Computed values

At the r2SCAN meta-GGA level, As₄CaCo₆ (P6̄m2) shows a net magnetization of 0.00 μB per atom.
According to r2SCAN meta-GGA, GaNi₇Si₁₆ (Fm3̄m) has a volume of 13.6 Å³ per atom.